| Compound | Symmetry | Theory | Remark | Magnetic moment per formula unit [μB] |
|---|---|---|---|---|
| MgCoFe4O8 | R3m | r2SCAN+U | - | 7.0 |
| F₄MgMn | C2/c, no. 15 | r2SCAN | other calculations of this phase find no net moment | 5.00 |
| Co₄Li₃NbO₈ | C2/m, no. 12 | r2SCAN | - | 0.00 |
| IrN₂O₇ | P4₂/mnm, no. 136 | r2SCAN+rVV10 | the magnetic order is undecided | 0.00 |
| GdPd7B2 | Fm-3m | r2SCAN | the magnetic order is undecided | 7.23 |
| CdSn2O5 | Cmcm | HSE06 | - | 0.00 |
| BO₅SrV | P3₁21, no. 152 | r2SCAN | - | 0.01 |
| Au₄TiZr₂ | I4/mmm, no. 139 | r2SCAN | - | 0.67 |
| ferric arsenate | I4₁md, no. 109 | HISS | doubtful: the run may have ended in a false, metastable or unconverged electronic or spin state; other calculations of this phase find no net moment | 1.00 |
| BaMn2P2 | I4/mmm | MS2 | in its own antiferromagnetic order | 0.00 |
| Eu2RhSi | Amm2 | PBE | - | 13.99 |
| BiLiMg₇O₁₆Sn₃ | P1, no. 1 | r2SCAN | - | 0.00 |
| K2BaPuO6 | P21/c | r2SCAN | - | 0.00 |
| BaMo₃P₃ | P6₃/m, no. 176 | PBE | - | 0.00 |
| InGdPtGe2 | I-4m2 | HSE06 | another spin order may be lower | 7.23 |
| InMnNNi₂ | P4/mmm, no. 123 | vdW-DF2 | other calculations of this phase find no net moment | 2.21 |